DFT results

Within r2SCAN meta-GGA, monoclinic Tl₂CuF₄ in P2₁/c, no. 14 is found to have a net magnetic moment of 1.00 μB/formula unit. tetragonal La₂TiTaN₅ in P4mm, no. 99 was studied in r2SCAN meta-GGA, where its total magnetic moment per formula unit equals 0.00 Bohr magnetons. Within r2SCAN+rVV10, Cs2CdBr2Cl2 in P21/m is found to have a total spin moment of 0.00 μB/formula unit. CsCl-type NiBe was studied in r2SCAN meta-GGA (remark: the magnetic order is undecided), where its magnetic moment equals 0.07 μB/formula unit. monoclinic Ag₂Cu₄F₉ in C2/c, no. 15 was studied in r2SCAN meta-GGA, where its net magnetic moment equals 3.0 μB per formula unit. Within r2SCAN+rVV10, tetragonal YCuOSe in P4/mmm, no. 123 is found to have a magnetic moment of 0.00 μB per formula unit. triclinic Gd(NO₃)₃·6H₂O in P1̄, no. 2 was studied in r2SCAN+rVV10, where its total magnetic moment per formula unit equals 7.00 Bohr magnetons. tetragonal BaSiP₂ in I4̄2d, no. 122 was studied in r2SCAN+rVV10, where its net moment per formula unit equals 0.00 μB. Within r2SCAN meta-GGA, Pd3Zn2 in Cmmm is found to have a net magnetic moment of 0.00 μB per formula unit. Within r2SCAN meta-GGA, beta-FeP₄ is found to have a magnetic moment of 0.00 μB per formula unit. Within r2SCAN+rVV10, orthorhombic Y₂Se₃ in Cmmm, no. 65 is found to have a total magnetic moment per formula unit of 0.00 μB. Within r2SCAN meta-GGA, orthorhombic CsNaMnO₂ in Cccm, no. 66 is found to have a total spin moment of 0.00 μB per formula unit.